Q: What does r2SCAN give for Mg3Si2O5(OH)4 [P31m, No. 157]?
A: The computed bandgap is 5.08 eV.

Task: estimate the PBEsol with the coupling to phonons result for LiCu2P2 [I4/mmm, No. 139].
Answer: γ 2.70 mJ/(mol K²)